Compound, Space group, Case, Theory, Remark, Result, measured
Mg8In3Sn2, No. 65, -, DFT-r2SCAN, -, "Sn 5p electron count per atom (filled states) 4.4; tin 5p band centre (filled states only, Fermi level at zero) -2.49 eV", -
Rb2GdInO4, P-3m1, -, DFT-r2SCAN, -, maximum spin moment within an atomic sphere 6.85 Bohr magnetons, -
Ag8SbAs2, C2/m, -, r2SCAN+SOC, -, "near-Fermi-level density of states (DOS, window half-width ≈ 0.4 eV) 0.224 states/eV per atom", -
TlAgSbTe3, No. 11, -, r2SCAN+rVV10, -, maximum ρλ over the transport axes 81.7 ×10⁻¹⁶ Ω m², -
LaVOS2, C2/m, -, DFT-r2SCAN, -, critical temperature for antiferromagnetic order 56 K; mean-field ordering temperature 125 K; Weiss temperature 125 K; spin-wave bandwidth 60 meV, -
CdSc2Se4, No. 227, Sc antisite on the Cd site (ScCd), r2SCAN+rVV10 with HSE06 band edges, -, (+1/0) level relative to the valence band maximum 1.34 eV; (+1/0) level's depth below the conduction band minimum 0.01 eV, -
NaGe2VO6, C2/c, -, r2SCAN+U, -, electron effective mass along an axis tilted 3 degrees from [10−1] 12 m₀; effective mass of electrons at an angle of 22° to the normal of the ab plane 18 m₀; conduction-band effective mass along b 22 m₀, -
NbCoRu2, No. 38, -, DFT-r2SCAN, -, logarithmic volume derivative of the magnetic moment 2.29; bulk modulus 240 GPa, -
TaRuAs, F-43m, N on As's site, r2SCAN with HSE06 band edges, further charges may be stable, "spectral width of the emission at room temperature (h⁺ capture, initial q = -1) 0.26 eV", -
UB2, P6/mmm, -, DFT-r2SCAN, -, size of the spin moment per uranium atom with spin-orbit interaction included 0.87 Bohr magnetons; net spin magnetic moment including spin–orbit interaction 1.04 μB per formula unit, -
Ba3Co4Ga4, No. 121, -, DFT-r2SCAN, -, cell volume per atom 21.7 Å3/atom, -
Nb3Zn, No. 221, -, DFT-r2SCAN, -, Nb 4d partial density of states at the Fermi level per eV per Nb atom 1.61; Zn 3d partial density of states at the Fermi level per eV per Zn atom 0.022, -
CaC2, No. 166, -, r2SCAN shifted to the HSE06 gap, -, n(0) 1.92; electronic dielectric constant 3.68; refractive index at a wavelength of 589 nm 1.97; optical birefringence (λ → ∞) 0.369; Δn at 589 nm 0.415; ν_d 25, "CaC2 (I4/mmm): size of the birefringence 0.05 (at 589 nm); CaC2 (phase not stated): refractive index 1.75 (at 589 nm, tetragonal form)"
MgFeF4, No. 65, -, r2SCAN+U, -, average on-site IFC (Mg) 183 N/m; average on-site IFC (Fe) 204 N/m; average on-site IFC (F) 115 N/m, -
CaYMn4Ge4, No. 123, -, DFT-r2SCAN, -, DOS at the Fermi level 0.28 per eV per atom, -
ordered Ga0.25Al0.75P0.75As0.25, No. 160, -, DFT-HSE06, doubtful: it includes the strain energy of another functional's geometry, formation energy -0.65 eV per atom, -
Ag2HfF6, No. 15, -, DFT-r2SCAN, -, hole effective mass along a direction 3° from [101] 4.7 m₀; m_h* along b 7.4 m₀, -
Pt2TiGa, No. 194, -, DFT-r2SCAN, -, bulk modulus B 200 GPa, -
ScIrSb, F-43m, -, DFT-r2SCAN, -, DOS at the Fermi level 0.82 per eV per atom, -
SrAsH, No. 160, "biaxial ε_∥ = -1.5%, (0001) plane", B1WC, -, theoretical direct band gap 2.403 eV; median photon energy of the optical transitions 5.354 eV, -
CaAuO2, No. 12, -, r2SCAN+SOC, -, valence-band spin splitting 0.00 meV; linear-in-k valence-band spin-splitting parameter 0.00 eV Å; conduction-band spin splitting 0.00 meV; conduction-band spin-splitting constant α 0.00 eV Å, -
Au2SeS, Cm, electrons, HSE06+SOC, -, largest ratio of power factor to scattering time at room temperature 8.7 ×10¹⁰ W/(m K² s); largest ratio of power factor to scattering time at 600 K 24 ×10¹⁰ W/(m K² s); largest ratio of power factor to scattering time at 900 K 41 ×10¹⁰ W/(m K² s), -
PdSnSe4, No. 12, -, r2SCAN+rVV10, -, DOS effective mass m*_DOS (holes) 0.40 m₀; N_v at room temperature 6.3e+18 cm⁻³; ΔE(VB1–VB2) 0.66 eV, -
amorphous Ga0.4O0.6, -, N replacing O (NO), DFT-HSE06, this method missed its lab check; a learned potential made the glass; only 3 of 6 sites gave a value, "standard deviation over sites of the vertical charge transition level above the VBM, charge -1 to 0 0.43 eV", -